Q: What does r2SCAN+U give for Cs3CoO3(O2) (Imma)?
A: The ρ is 3.77 g/cc and the formation energy with respect to competing phases is 33 meV/atom.

Q: What does r2SCAN+D4 give for BiN (P4/nmm)?
A: The ρ is 9.43 g/cc and the Fermi-level density of states is 0.096 per eV per atom.